Ni4ZnIn [C2/m] / r²SCAN / distance between nearest nickel atoms: 2.45 Å / Ni–Zn nearest-neighbor distance: 2.53 Å / Ni–In nearest-neighbor distance: 2.61 Å
PdGe2 [Cmce] / r²SCAN / CIELAB lightness: 82 / a* value: 0.00 / CIELAB b*: -2 / C* (CIELAB color): 2
TiNb2B6 [P6/mmm] / r²SCAN / 450 nm reflectance: 43 % / 550 nm reflectance: 59 % / 633 nm reflectance: 65 % / 650 nm reflectance: 65 %
Ta2Se3S6 [P-1] / r2SCAN+rVV10 / average atomic basin volume of tantalum from Bader analysis: 12.0 Å^3 / average atomic basin volume of selenium from Bader analysis: 30.6 Å^3 / average atomic basin volume of sulfur from Bader analysis: 27.0 Å^3
Y4RuGa [C2/c] / r²SCAN / m(Ga): -0.05 μB
VNi14Rh [Amm2] / r2SCAN with spin–orbit coupling / V orbital moment for magnetization along the b axis: -0.009 μB / orbital magnetic moment of vanadium with spins along c: -0.012 μB
AgCu2AlIn3 [Amm2] / PBEsol / formation energy from the elements: 0.09 eV per atom
Sc4HfP5 [Immm] / r²SCAN (remark: metallic, and in good metals electrons carry most of the heat) / B/G ratio: 1.42 / longitudinal sound velocity: 6.87 km s⁻¹ / transverse speed of sound: 4.14 km s⁻¹ / mean acoustic wave velocity: 4.58 km s⁻¹ / Debye temperature: 515 K / κ_min: 1.2 W m-1 K-1
Tl2CdTiS4 [I-42m] / r²SCAN / ρ: 5.749 g/cc / ⟨d_NN⟩: 2.555 Å / unit cell dimension a: 7.917 Å / c lattice constant: 6.425 Å / mean distance d_avg of the 4 nearest atoms from the Ti site: 2.286 Å
LiYS2 [R-3m] / r²SCAN / energy offset between the first and second valence bands: 0.07 eV
Li2CeP2 [P-3m1], p-type transport / HSE06 with spin–orbit coupling / Seebeck coefficient (1e+18 cm⁻³ doping, 300 K): 591 μV/K / Seebeck coefficient (1e+19 cm⁻³ doping, 300 K): 394 μV/K / Seebeck coefficient (1e+20 cm⁻³ doping, 300 K): 211 μV/K / Seebeck coefficient (1e+21 cm⁻³ doping, 300 K): 106 μV/K
Ni2MnRe2TeO14 [P-31c] / r2SCAN+U+rVV10 (remark: the magnetic order is undecided) / maximum local magnetic moment: 2.56 μB / magnetisation μ_0M: 0.05 T / ferromagnetic stabilization energy relative to the lowest competing magnetic order: -1.5 meV per magnetic atom
CoPd2Sb8 [P-1] / PET-OMat-S (machine-learned potential) / atomic volume: 24.1 Å³ per atom
TiS3(001) (P2_1/m)/Ca4Bi2O(001) (I4/mmm) heterointerface / r2SCAN+rVV10 with HSE06 band edges / VBO (TiS3 relative to Ca4Bi2O): -1.34 eV / CBO (TiS3 relative to Ca4Bi2O): -1.17 eV
Y2ZnGa3 [P3m1] / HSE06 / calculated VBM–CBM gap: 0.00 eV
RhIrCuSi [F-43m] / r²SCAN / 450 nm reflectance: 49 % / 550 nm reflectance: 53 % / 633 nm reflectance: 55 % / 650 nm reflectance: 55 %
I41/amd Mo2N(001) on Pa-3 PdSb2(100) / r2SCAN+rVV10 / separation work: 1.76 J/m^2 / shortest distance across the interface: 2.68 Å / Φ(Mo2N) − Φ(PdSb2): -0.83 eV
AgAlTeSe(1 1 0) surface [Cc], terminated by Se over Al, from the bulk band edges / HSE06 / valence band maximum below the vacuum level: 6.01 eV
Sr3ScP3 [P2_1/c], substitutional magnesium impurity at the scandium site / r2SCAN+rVV10 with HSE06 band edges / E_ZPL (electron capture, initial charge 0): 1.76 eV / relaxation energy for electron capture in charge state 0: 0.38 eV / mean phonon energy E_ph for capture of an electron by the 0 charge state: 25 meV / lower limit on the Huang–Rhys factor for electron capture by a center of charge 0: 15.3 / classical electron capture barrier ΔE_b (initial charge 0): 1.28 eV / emission peak energy for radiative electron capture in charge state 0: 1.39 eV
Ho3AlC [Pm-3m] / HSE06 / undoped Seebeck coefficient at 300 K in the density-of-states scattering model: 11 μV/K / undoped Seebeck coefficient at 600 K in the density-of-states scattering model: 4 μV/K / undoped Seebeck coefficient at 900 K in the density-of-states scattering model: -9 μV/K
FrK2VO4 [I-42m] / r2SCAN+U / m*_DOS (electrons): 2.9 m0 / effective density of states at the conduction band edge at 300 K: 1.3e+20 cm^-3 / energy separation between the two lowest conduction bands: 0.03 eV / valence-band hole effective mass: 4.3 m0 / density-of-states mass m_d* for holes: 6.7 m0 / effective DOS N_v (T = 300 K): 4.4e+20 cm^-3
amorphous Ge18Sb6Se76 / r2SCAN+rVV10 (remark: a learned potential made the glass) / mass density: 4.34 g/cc
TiSn9O20(1 1 -1) surface [C2/m], terminated by 5 O over TiSn4, from the bulk band edges / r²SCAN / valence band maximum below the vacuum level: 8.22 eV
KNdS2 [R-3m], neodymium vacancy defect / r2SCAN+rVV10 with HSE06 band edges (remark: further charges may be stable; 4f levels left out) / (3+/1+) charge transition level above the VBM: 0.54 eV / (3+/1+) charge transition level below the CBM: 2.59 eV / (1+/2-) charge transition level above the VBM: 1.25 eV / (1+/2-) charge transition level below the CBM: 1.88 eV / (2-/3-) charge transition level above the VBM: 1.55 eV / (2-/3-) charge transition level below the CBM: 1.57 eV